Calculations on LaLu3O6 [Pmn21] with DFT-r2SCAN yield a longest distance from O to its first shell of neighbours of 2.961 Å.